First-principles data

PBEsol+DMFT gives the Co-Sn compound CoSn in #221 an electronic heat capacity coefficient γ of 9.822 mJ/(mol K²).